Simulation summary

AlAsO4 (space group Cmmm), 600 K
functional: r2SCAN
50% thermal conductivity accumulation frequency: 155 1/cm
90% thermal conductivity accumulation frequency: 442 1/cm

cobalt gallium aluminum oxide (CoGaAlO4) (space group P4_122), 300 K
functional: r²SCAN+U
50% thermal conductivity accumulation frequency: 74 1/cm
90% thermal conductivity accumulation frequency: 131 1/cm

WAl12 (space group Im-3), at 300 K
functional: r2SCAN
50% thermal conductivity accumulation frequency: 78 1/cm
90% thermal conductivity accumulation frequency: 244 1/cm

barium strontium silicide (BaSr3Si2) (space group Pmc2_1), 300 K
functional: r2SCAN
50% thermal conductivity accumulation frequency: 34 1/cm
90% thermal conductivity accumulation frequency: 111 1/cm

scandium tungsten oxide (Sc6WO12) (space group R-3), 600 K
functional: r2SCAN
50% thermal conductivity accumulation frequency: 66 1/cm
90% thermal conductivity accumulation frequency: 272 1/cm

barium magnesium selenide (Ba2MgSe3) (space group Pnma), 600 K
functional: r²SCAN+rVV10
50% thermal conductivity accumulation frequency: 38 1/cm
90% thermal conductivity accumulation frequency: 94 1/cm

inverse spinel Ga2MgO4 (space group Imma), 600 K
functional: r2SCAN
50% thermal conductivity accumulation frequency: 82 1/cm
90% thermal conductivity accumulation frequency: 228 1/cm

magnesium zinc manganese oxide (MgZnMnO4) (space group Imma), 300 K
functional: r²SCAN+U
50% thermal conductivity accumulation frequency: 80 1/cm
90% thermal conductivity accumulation frequency: 246 1/cm

olivine-type InYbCaS4, 600 K
functional: r²SCAN+rVV10
50% thermal conductivity accumulation frequency: 32 1/cm
90% thermal conductivity accumulation frequency: 116 1/cm

BiMg2InO6 (space group R3), at 300 K
functional: r2SCAN
50% thermal conductivity accumulation frequency: 63 1/cm
90% thermal conductivity accumulation frequency: 108 1/cm

CaLa2PtO6 (space group P21/c), at 600 K
functional: r2SCAN
50% thermal conductivity accumulation frequency: 49 1/cm
90% thermal conductivity accumulation frequency: 147 1/cm

MgSiF6 (space group R-3), 300 K
functional: r2SCAN
50% thermal conductivity accumulation frequency: 84 1/cm
90% thermal conductivity accumulation frequency: 259 1/cm

cadmium zinc selenide (CdZn3Se4) (space group Amm2), 300 K
functional: r²SCAN+rVV10
50% thermal conductivity accumulation frequency: 37 1/cm
90% thermal conductivity accumulation frequency: 94 1/cm

Ba5Se4S (space group Immm), at 600 K
functional: r²SCAN+rVV10
50% thermal conductivity accumulation frequency: 44 1/cm
90% thermal conductivity accumulation frequency: 89 1/cm

alpha-MoNa2O4, 600 K
functional: r2SCAN
50% thermal conductivity accumulation frequency: 70 1/cm
90% thermal conductivity accumulation frequency: 816 1/cm

TlBiSe2 (space group R-3m), at 300 K
functional: r²SCAN+rVV10
50% thermal conductivity accumulation frequency: 28 1/cm
90% thermal conductivity accumulation frequency: 106 1/cm

Mn2LiKSi4O12 (space group C2/m), 600 K
functional: r²SCAN+U
50% thermal conductivity accumulation frequency: 144 1/cm
90% thermal conductivity accumulation frequency: 461 1/cm

scandium chromium vanadium oxide (ScCr2VO6) (space group R3), 300 K
functional: r²SCAN+U
50% thermal conductivity accumulation frequency: 101 1/cm
90% thermal conductivity accumulation frequency: 253 1/cm

actinium bismuth iridium oxide (Ac2BiIrO8) (space group P-1), 600 K
functional: r2SCAN
50% thermal conductivity accumulation frequency: 45 1/cm
90% thermal conductivity accumulation frequency: 177 1/cm

magnesium indium telluride (MgIn2Te4) (space group I-4), 300 K
functional: r²SCAN+rVV10
50% thermal conductivity accumulation frequency: 27 1/cm
90% thermal conductivity accumulation frequency: 53 1/cm

melilite-type Be2Nd2SiO7, 600 K
functional: r2SCAN
50% thermal conductivity accumulation frequency: 65 1/cm
90% thermal conductivity accumulation frequency: 249 1/cm

BaSb2O6 (space group P-31m), 300 K
functional: r2SCAN
50% thermal conductivity accumulation frequency: 74 1/cm
90% thermal conductivity accumulation frequency: 280 1/cm

Ruddlesden-Popper Fe2Sr3O6, 300 K
functional: r²SCAN+U
50% thermal conductivity accumulation frequency: 74 1/cm
90% thermal conductivity accumulation frequency: 318 1/cm

strontium gallium nitride (Sr5Ga2N4) (space group Cmce), 600 K
functional: r2SCAN
50% thermal conductivity accumulation frequency: 43 1/cm
90% thermal conductivity accumulation frequency: 131 1/cm

ZnEuAsF (space group P4/nmm), 300 K
functional: r2SCAN
50% thermal conductivity accumulation frequency: 47 1/cm
90% thermal conductivity accumulation frequency: 124 1/cm

La2MgNiO6 (space group R-3), at 300 K
functional: r²SCAN+U
50% thermal conductivity accumulation frequency: 95 1/cm
90% thermal conductivity accumulation frequency: 385 1/cm

TaCuO3F (space group P-1), 600 K
functional: r2SCAN
50% thermal conductivity accumulation frequency: 57 1/cm
90% thermal conductivity accumulation frequency: 285 1/cm

yttrium copper antimonide (Y3Cu3Sb4) (space group I-43d), 300 K
functional: r2SCAN
50% thermal conductivity accumulation frequency: 48 1/cm
90% thermal conductivity accumulation frequency: 135 1/cm

Y2SiCl2 (space group P-3m1), at 600 K
functional: r²SCAN+rVV10
50% thermal conductivity accumulation frequency: 72 1/cm
90% thermal conductivity accumulation frequency: 137 1/cm

MgCu2SiTeSe3 (space group Cm), 600 K
functional: r2SCAN
50% thermal conductivity accumulation frequency: 29 1/cm
90% thermal conductivity accumulation frequency: 75 1/cm

BaLa2Ta2N6 (space group I4/mmm), at 600 K
functional: r2SCAN
50% thermal conductivity accumulation frequency: 85 1/cm
90% thermal conductivity accumulation frequency: 462 1/cm

murdochite-type MnMg6O8, 600 K
functional: r²SCAN+U
50% thermal conductivity accumulation frequency: 125 1/cm
90% thermal conductivity accumulation frequency: 403 1/cm